formula  symmetry  system  method  maximum distance from O to its first-shell neighbors [Å]  relative volume change [%]
Sn2SeSO10  C2  at 1.5 GPa  HSE06 hybrid DFT  1.919  -2.377